Computed values

According to RPBE, full-Heusler Co2FeAl (remark: on (110)) has a double layer's capacitance in RPBE of 18.3 μF/cm² and a potential of zero charge in RPBE of -0.17 V.